Simulation summary

germanium(IV) sulfate (C2/c), conduction-band electrons by HSE06 with spin–orbit coupling => maximum power factor divided by relaxation time at room temperature 5.1 ×10¹⁰ W/(m K² s), maximum power factor divided by relaxation time at 600 K 16 ×10¹⁰ W/(m K² s), maximum power factor divided by relaxation time at 900 K 27 ×10¹⁰ W/(m K² s)